formula; space group; functional; remark; magnetic moment per formula unit [μB]
monoclinic Sb₃Se₄; C2/m, monoclinic; r2SCAN+rVV10; -; 0.00
cubic WF₃; Pm3̄m, cubic; hybrid DFT (HSE06); -; 0.00
trigonal YCu₃As₂; P3̄m1, trigonal; DFT (r2SCAN); -; 0.00
monoclinic Bi₂SbNi₃O₉; C2/m, monoclinic; PBE+U; another spin order may be lower; 5.03
rhombohedral CaZrO; R3m, rhombohedral; DFT (r2SCAN); the magnetic order is undecided; 0.10
Rb2EuP2O7; C2/c; DFT (r2SCAN); -; 7.00
D019 WCo3; P63/mmc; AM05; -; 0.25
hexagonal Sc₃Zr₃MnSb₂; P6̄2m, hexagonal; vdW-DF2; doubtful: the result may owe much to the strain of another method's geometry; 0.04
tetragonal Pb₃TiO₄; P4/ncc, tetragonal; r2SCAN+U+rVV10; -; 0.00
cubic TiNbCo₄; F4̄3m, cubic; DFT (PBE); doubtful; 0.01
hexagonal BaAlGe; P6̄m2, hexagonal; r2SCAN+rVV10; -; 0.00
tetragonal LaAu₂Ge₂; I4/mmm, tetragonal; DFT (PBE); -; 0.00
enargite Cu₃AsS₄; -; DFT (PBE); -; 0.00
hexagonal AgNi₂AuO₄; P6̄m2, hexagonal; r2SCAN+U; -; 2.09
IrCuSi2; P21; DFT (r2SCAN); -; 0.00
trigonal CsTi₂₄N₂₇; P3̄1m, trigonal; DFT (r2SCAN); -; 0.00
Ti3Be4Si4; Immm; DFT (r2SCAN); the magnetic order is undecided; 0.86
cubic PbLa₃I₃; I4₁32, cubic; r2SCAN+rVV10; -; 0.00
trigonal Rb₃NdSb₂O₆; P3̄m1, trigonal; DFT (r2SCAN); 4f moments left out; 0.00
monoclinic Na₂RuBr₆; P2₁/c, monoclinic; r2SCAN+rVV10; -; 0.00
rhombohedral Pt₃SbSe₅; R3, rhombohedral; DFT (r2SCAN); -; 0.00
rhombohedral TlMn₃AlO₈; R3̄m, rhombohedral; r2SCAN+rVV10; the magnetic order is undecided; 9.00
NaCl-type NpS; -; DFT (PBEsol); another spin order may be lower; 3.86
monoclinic KCuMg₃V₃O₁₂; C2/c, monoclinic; r2SCAN+U; -; 0.00
tetragonal MnAg₅Al; P4/mmm, tetragonal; DFT (PBEsol); -; 0.00
w-AlN; -; HSEsol; -; 0.00
hexagonal FeSe; P6₃/mmc, hexagonal; DFT (PBE); other calculations of this phase find no net moment; 2.09
hexagonal Mg₃BN₃; -; r2SCANh; -; 0.00
monoclinic H₄CrO₂Br₂; C2/m, monoclinic; hybrid DFT (HSE06); doubtful: it relaxed to a cell whose proportions differ from the given one's by over 8%; 4.00
trigonal KSb₃Te₂; P3̄m1, trigonal; DFT (r2SCAN); -; 0.00
VFeRhZn; F-43m; DFT (r2SCAN); -; 0.00
tetragonal Y₂Co₃RuGe₄; P4̄m2, tetragonal; DFT (PBEsol); "doubtful; another spin order may be lower"; 0.64